Computed values

MgZnCd2S2Se2 [Pm]
functional: LDA
volume of the unit cell: 191.2 Å³
number of formula units Z: 1

rubidium gallium iodide Rb₄GaI₅ [No. 79]
functional: r2SCAN
unit cell volume: 965.1 Å³
number of atoms in the cell: 20

ZrP₂S₆ [No. 84]
functional: HSE06+D3
cell volume V: 404.6 Å³
number of atoms in the cell: 18

SbBr3Cl2 [P63/mmc]
functional: r²SCAN+D4
unit-cell volume (12 atoms): 422.2 Å³